- L12 CuNi3: PET-OMat-S (machine-learned potential) unit-cell volume 43.86 Å³, number of formula units Z 1
- HfAl2Ta6C6 (Immm): r²SCAN unit-cell volume (30 atoms) 384.5 Å³, volume per atom 12.82 Å³
- Cu2CdSiSe3S (Cm): HSEsol unit cell volume (Z = 2) 337.1 Å³
- ScNi5H4 (C2/m): r²SCAN volume of the unit cell (Z = 2) 158.8 Å³
- MgCdTeS (Cm): GGA-PBE unit cell volume (24 atoms) 708.5 Å³
- YLuAl2O6 (I-42m): r²SCAN cell volume (20 atoms) 198.4 Å³
- cubic chromium(III) nitride: r²SCAN+D4 conventional cell volume (Z = 4) 70.40 Å³
- Ga2PAs (P3m1): revPBE conventional cell volume 92.10 Å³, number of formula units Z 1, volume per atom 23.03 Å³
- Rb11SbTe4 (I4/m): HSE06+D3 conventional cell volume 1455 Å³, number of atoms in the cell 32
- rutile hafnium(IV) oxide: SevenNet-0 (machine-learned potential) cell volume 76.31 Å³, number of atoms in the cell 6
- dicopper tin trisulfide (Cu2SnS3) (Cc): r²SCAN+rVV10 conventional cell volume (24 atoms) 473.3 Å³
- Hf2V3Ru (P63/mmc): r²SCAN cell volume 193.3 Å³, number of formula units Z 2
- CuBeSe2 (I-42d): GGA-PBEsol volume of the conventional unit cell (Z = 4) 294.5 Å³, volume per atom 18.41 Å³
- Co2TiSi4O12 (P-1): r²SCAN+U+rVV10 unit cell volume 225.0 Å³, number of atoms in the cell 19
- WTiS3Se (P3m1): rev-vdW-DF2 volume of the conventional unit cell 113.7 Å³, number of atoms in the cell 6
- TiTaWAl (F-43m): HSE cell volume V (Z = 4) 260.8 Å³, volume per atom 16.30 Å³
- MgSnPAs (I212121): LDA volume of the unit cell (Z = 4) 406.0 Å³
- TiTaC (P21/m): HSE unit-cell volume 80.24 Å³, number of formula units Z 2
- Li4OCl2 (I4/mmm): SevenNet-0 (machine-learned potential) volume of the conventional unit cell (14 atoms) 190.4 Å³
- gold sesquioxide (Au2O3) (Fdd2): r²SCAN cell volume (Z = 8) 529.9 Å³
- zinc-blende copper monobromide: r²SCAN volume of the unit cell (Z = 4) 181.1 Å³, volume per atom 22.64 Å³
- molybdenum monoarsenide (MoAs) (P4/nmm): PET-OMAD-S (machine-learned potential) volume of the conventional unit cell 61.37 Å³, number of formula units Z 2
- HfZr3O (Pm-3m): r²SCAN cell volume (5 atoms) 93.25 Å³, volume per atom 18.65 Å³
- AgAlSiO4 (I-4): r²SCAN unit-cell volume (14 atoms) 189.7 Å³
- Rb4RuO5 (C2): r²SCAN cell volume V (Z = 2) 407.6 Å³
- cubic vanadium(IV) carbide: GGA-PBEsol cell volume (8 atoms) 70.14 Å³
- RaSn2O5 (C2/c): HSE cell volume V (Z = 8) 1094 Å³
- HgBe4SSe4 (R3m): HSE volume of the unit cell (hexagonal axes, 30 atoms) 556.0 Å³
- CaIr2Si (I41/amd): r²SCAN volume of the conventional unit cell 577.6 Å³, number of atoms in the cell 32
- Li3B2 (I41/amd): GGA-PBEsol volume of the unit cell (Z = 4) 246.6 Å³
- SnTe3 (P4/mmm): MACE-MPA-0 (machine-learned potential) cell volume (Z = 1) 130.7 Å³
- GdNi (Cmcm): r²SCAN volume of the conventional unit cell (8 atoms) 162.8 Å³